{"formula": "GeSb₆S₁₀", "sg": "R3̄m, No. 166", "xc": "rev-vdW-DF2", "volume [Å³/atom]": 23.8}
{"formula": "SrCaIn₄O₈", "sg": "F4̄3m, No. 216", "xc": "PBEsol", "static dielectric constant": 10.0}
{"formula": "SrMg₃Al₈", "sg": "P3m1, No. 156", "xc": "r²SCAN", "electrons per atom (filled shells, Al 3p)": 2.5, "band centre from the Fermi level (filled shells, Al 3p) [eV]": -3.46}
{"formula": "PbUNbO₆", "sg": "P3̄1c, No. 163", "xc": "r²SCAN+U", "sizes of spin moments (with spin-orbit coupling, U) [μB]": 0.83, "net spin moment (with spin-orbit coupling) [μB per formula unit]": 0.93}
{"formula": "Y₃Ag₂Al₇", "sg": "R3̄m, No. 166", "xc": "r²SCAN", "states at the Fermi level per eV per atom of its element (Y 4d)": 0.76, "states at the Fermi level per eV per atom of its element (Ag 4d)": 0.037, "states at the Fermi level per eV per atom of its element (Al 3p)": 0.20}
{"formula": "W₃MoSe₄S₄", "sg": "P3m1, No. 156", "xc": "r²SCAN+rVV10 shifted to the HSE06 gap", "refractive index at 589 nm (across c)": 4.65, "refractive index at 589 nm (along c)": 3.24}
{"formula": "Tl₂YNpCl₈", "sg": "P2/m, No. 10", "xc": "r²SCAN+rVV10", "energy above hull [meV/atom]": 115, "cohesive energy [eV/atom]": 4.11, "density [g/cm³]": 4.40}
{"formula": "RbAgCdCl4", "sg": "P21/m", "xc": "r²SCAN+rVV10 shifted to the HSE06 gap", "onset of direct absorption at 1 per μm [eV]": 4.40, "calculated onset above band gap [eV]": 0.62, "onset of direct absorption at 10 per μm [eV]": 5.69, "direct absorption at 589 nm [per μm]": 0.00, "efficiency of an ideal solar cell 0.5 μm thick by direct absorption [%]": 0.0}
{"formula": "CaV₃O₅", "sg": "P2₁/m, No. 11", "xc": "r²SCAN+U", "formation energy [eV/atom]": -2.64}
{"formula": "C₅HF₄N", "sg": "Pnma, No. 62", "xc": "r²SCAN+rVV10", "remark": "without LO-TO splitting", "highest zone-center phonon frequency [cm-1]": 3242}
{"formula": "TmAl₃(BO₃)₄", "sg": "R32, No. 155", "xc": "r²SCAN", "powder d [pm/V]": 1.17, "largest d with pump and harmonic polarised alike [pm/V]": 1.69, "Miller ratio [pm/V]": 0.132}
{"formula": "SrCa₂Te₃", "sg": "Immm, No. 71", "xc": "r²SCAN+rVV10", "percent change of axes for 1 percent of volume (a)": 0.33, "percent change of axes for 1 percent of volume (b)": 0.34, "percent change of axes for 1 percent of volume (c)": 0.33}
{"formula": "ErBO₃", "sg": "C2/c, No. 15", "xc": "r²SCAN", "elastic constant (C46) [GPa]": 1.4}
{"formula": "Cd2Hg2SeTe3", "sg": "Pmm2", "xc": "LDA", "volume [Å³/atom]": 32.2}
{"formula": "PuZn2", "sg": "Fd-3m", "case": "Hf substituting for Pu, 1 in 8", "xc": "HSE06", "density of states within about 0.4 eV of the Fermi level [states/eV per atom]": 0.624, "spin polarisation near the Fermi level [%]": 18.98, "net spin moment of the cell [μB]": 40.91, "largest spin moment on one atom [μB]": 5.406}
{"formula": "CsRb3Sb2F10", "sg": "Amm2", "xc": "r²SCAN", "mean electronic relative permittivity": 2.333, "long-wavelength refractive index (mean over directions)": 1.527}
{"formula": "TlV₃S₅", "sg": "C2/m, No. 12", "xc": "r²SCAN", "electrons per atom (filled shells, Tl 6s)": 1.8, "band centre from the Fermi level (filled shells, Tl 6s) [eV]": -5.38, "electrons per atom (filled shells, Tl 6p)": 0.9, "electrons per atom (filled shells, V 3d)": 3.7, "band centre from the Fermi level (filled shells, V 3d) [eV]": -2.39, "electrons per atom (filled shells, S 3p)": 4.7}
{"formula": "Pb₂HgO₂I₂", "sg": "C2/m, No. 12", "case": "300 K", "xc": "r²SCAN+rVV10", "lattice thermal conductivity within one 100 nm grain (a) [W/(m K)]": 1.5, "lattice thermal conductivity within one 100 nm grain (b) [W/(m K)]": 1.4, "lattice thermal conductivity within one 100 nm grain (c) [W/(m K)]": 0.84}
{"formula": "GaN with a Ta₀.₉Ge₀.₁O₂.₄₅ overlayer", "xc": "r²SCAN with hybrid band edges", "remark": "a learned potential made the glass; this method failed a lab check: barrier for electrons", "electron barrier [eV]": 1.279}
{"formula": "Na₃Bi₂NpS₆", "sg": "C2/m, No. 12", "xc": "r²SCAN shifted to the HSE06 gap", "refractive index at long wavelengths": 2.55, "electronic permittivity": 6.52, "refractive index at 589 nm": 2.74, "birefringence at long wavelengths": 0.164, "birefringence at 589 nm": 0.209, "onset of direct absorption at 1 per μm [eV]": 2.65}
{"formula": "Cr₂PdPt₅", "sg": "Pbam, No. 55", "xc": "r²SCAN", "states at the Fermi level per eV per atom of its element (Cr 3d)": 1.27, "states at the Fermi level per eV per atom of its element (Pd 4d)": 1.06, "states at the Fermi level per eV per atom of its element (Pt 5d)": 1.14}
{"formula": "TiSnNbO₆", "sg": "P3̄1c, No. 163", "xc": "r²SCAN+U", "rms displacement at 298 K (O, c) [Å]": 0.076, "rms displacement at 298 K (O, perpendicular to c) [Å]": 0.073}
{"formula": "MgIn₂TiO₆", "sg": "R3, No. 146", "xc": "r²SCAN", "remark": "signs depend on the cell's orientation", "piezoelectric stress coefficient (e11) [C/m²]": -0.50, "piezoelectric stress coefficient (e14) [C/m²]": 0.36, "piezoelectric stress coefficient (e15) [C/m²]": -0.76, "piezoelectric stress coefficient (e22) [C/m²]": -0.22, "piezoelectric stress coefficient (e31) [C/m²]": -0.78, "piezoelectric stress coefficient (e33) [C/m²]": -1.80}
{"formula": "Ti₂N₂O", "sg": "C2/m, No. 12", "case": "in the Zr₂N₂O lattice", "xc": "r²SCAN", "mean distance to the nearest neighbour [Å]": 1.996, "mean distance from the Ti site to its first shell of neighbours [Å]": 2.285}